Simulation summary

## bilayer with magnesium thioaluminate on top of zirconium trisulfide
r2SCAN+rVV10 with HSE06 band edges results
electron barrier from the lower sheet into the upper: 1.685 eV

## bilayer with MgAl2Se4 on top of MoTeS
r2SCAN+rVV10 with HSE06 band edges results
electron barrier from the lower sheet into the upper: 1.433 eV